Simulation summary

BaCa (Fd-3m) by r2SCAN => density 2.83 g/cm³, states at Fermi level 0.88 per eV per atom
Ba<sub>3</sub>MgAl<sub>8</sub> (#123) by r2SCAN => density 3.41 g/cm³, energy above competing phases 38 meV/atom, cohesive energy 3.28 eV/atom, states at Fermi level 0.43 per eV per atom
Ba<sub>5</sub>Tl<sub>5</sub>Pb (#187) by r2SCAN => density 7.66 g/cm³, energy above competing phases 72 meV/atom, cohesive energy 2.64 eV/atom, states at Fermi level 0.44 per eV per atom
Ti<sub>5</sub>CoGa<sub>4</sub> (#123) by r2SCAN => density 6.38 g/cm³, energy above competing phases 44 meV/atom, cohesive energy 4.42 eV/atom, states at Fermi level 0.63 per eV per atom